Calculated properties

Li₂MnV(PO₄)₂ (P2₁/m, No. 11) | r2SCAN+U | net moment 0.00 μB/atom
Co9ZnGa2 (P4/mmm), -3% biaxial strain in the (001) plane | DFT (PBEsol) | net moment 1.02 μB/atom
Sr₂CoN₂ (I4/mmm, No. 139) | r2SCAN meta-GGA | net moment 0.00 μB/atom
NiTa2O6 (P42/mnm) | vdW-DF2 (remark: in its own antiferromagnetic order) | net moment 0.00 μB/atom
NiCu (Pnma, No. 62) | r2SCAN meta-GGA | net moment 0.28 μB/atom
Ba5ZnIn2 (Pbam) | r2SCAN meta-GGA | net moment 0.00 μB/atom
FeCo₄Ni₈ (C2/m, No. 12), (110) slab, 9.5 Å thin film | r2SCAN meta-GGA | net moment 1.26 μB/atom
YInN2 (Pmma) | r2SCAN meta-GGA | net moment 0.00 μB/atom
Sr₂Ca₃O₅ (Immm, No. 71) | r2SCAN meta-GGA | net moment 0.00 μB/atom
Sr₂La₂NiO₇ (C2, No. 5) | HSEsol | net moment 0.00 μB/atom
ε-copper(I) antimonide (Pmmn, No. 59) | r2SCAN meta-GGA | net moment 0.00 μB/atom
V4W2MnFe (Pmm2) | DFT (PBEsol) | net moment 0.02 μB/atom
YCo4Sn4Ge2 (I-42m) | r2SCAN meta-GGA | net moment 0.12 μB/atom
MnCo₂Al₄ (R3̄m, No. 166) | r2SCAN meta-GGA | net moment 0.00 μB/atom
Zr₅In₇Ga₅Sn₃ (F222, No. 22) | DFT-LDA | net moment 0.00 μB/atom
Fe13Si2 (C2/m), (100) surface, 11.3 Å film | HSEsol | net moment 2.39 μB/atom
Ba₂Ga₂Sn (C2/m, No. 12) | r2SCAN meta-GGA | net moment 0.00 μB/atom
Ti₃Sn (Pm3̄m, No. 221) | r2SCAN+rVV10 | net moment 0.99 μB/atom
FeCo2PdN (P4/mmm) | r2SCAN meta-GGA | net moment 1.33 μB/atom
VReS4 (Pmma) | r2SCAN+rVV10 | net moment 0.00 μB/atom
NaAgCd₂B₂S₆ (P1, No. 1) | r2SCAN+rVV10 | net moment 0.00 μB/atom
MnInGaAlO₆ (Pna2₁, No. 33) | r2SCAN meta-GGA | net moment 0.00 μB/atom
Ag₃ReCl₇ (Cm, No. 8) | r2SCAN+rVV10 | net moment 0.00 μB/atom
Co₈Zn (I4/mmm, No. 139) | r2SCAN meta-GGA | net moment 1.59 μB/atom